{"formula": "Pm3Pd20P6", "sg": "Fm-3m", "xc": "r2SCAN with the coupling to phonons", "r2SCAN Sommerfeld coefficient [mJ/(mol K²)]": 49.91}